Computed values

Lu2Si2O7 in C2/m
functional: HISS
unit cell volume: 274.9 Å³
number of atoms in the cell: 22

Ba₂Au in Amm2, No. 38
functional: LDA
unit cell volume (6 atoms): 235.6 Å³
volume per atom: 39.26 Å³

Tl₂SeI₄ in I4/mmm, No. 139
functional: optB88-vdW
unit cell volume: 591.0 Å³
number of atoms in the cell: 14

Ca₂TeF₂ in Fmmm, No. 69
functional: PBEsol
remark: doubtful: it relaxed to a cell whose proportions differ from the given one's by over 8%
unit cell volume: 381.4 Å³
number of formula units Z: 4
volume per atom: 19.07 Å³

Ge4Sb2Te7 in R-3m
functional: r2SCAN+D4
unit cell volume (hexagonal axes, Z = 3): 1126 Å³

Sn₃S₅Te in P3m1, No. 156
functional: optB88-vdW
unit cell volume: 227.4 Å³
number of formula units Z: 1
volume per atom: 25.27 Å³

Ti₂HfCN₂ in I4/mmm, No. 139
functional: PBEsol
unit cell volume: 124.2 Å³
number of formula units Z: 2
volume per atom: 10.35 Å³

RbFe2As2 in I4/mmm
functional: PBEsol
unit cell volume (10 atoms): 198.7 Å³
volume per atom: 19.87 Å³

ZrSe in P4/nmm, No. 129
functional: LDA
unit cell volume: 76.98 Å³
number of atoms in the cell: 4

GeS in R-3m, No. 166
functional: r2SCAN+rVV10
unit cell volume (hexagonal axes, Z = 6): 254.6 Å³

PdTl₂Pb₂ in P4/mnc, No. 128
functional: r2SCAN
unit cell volume: 537.2 Å³
number of atoms in the cell: 20
volume per atom: 26.86 Å³

Ga2AlB2As5 in Cm
functional: HSE06
unit cell volume (20 atoms): 376.4 Å³

ordered In₀.₂₅Ga₀.₇₅ in P6₃/mmc, No. 194
functional: PET-OMAD-S (machine-learned potential)
unit cell volume (8 atoms): 159.6 Å³
volume per atom: 19.95 Å³

Ti₂PdNi₃Al₂ in P3m1, No. 156
functional: EAM (force field)
unit cell volume: 124.4 Å³
number of atoms in the cell: 8
volume per atom: 15.55 Å³

GaAlBi₂ in I-42d, No. 122
functional: PBEsol
unit cell volume: 510.0 Å³
number of formula units Z: 4

Ta2MoLi in P4/mmm
functional: r2SCAN
unit cell volume: 64.31 Å³
number of atoms in the cell: 4